formula  space group  case  theory  computed band gap E_g [eV]
PtRhScCd  F4̄3m  -  DFT-HSE06  0.00
Ir4In3Pb3  P2/c  2 + 2 superlattice  DFT-PBEsol  0.00